Computed values

We ran SCAN on AuTi (P4/mmm, tetragonal) (remark: doubtful: it relaxed to a cell whose proportions differ from the given one's by over 8%) and found that its unit cell volume is 32.72 Å³ and its number of formula units Z is 1.
We ran r²SCAN on Cu7Ge (Pmmn, orthorhombic) and found that its volume of the conventional unit cell (Z = 2) is 190.4 Å³.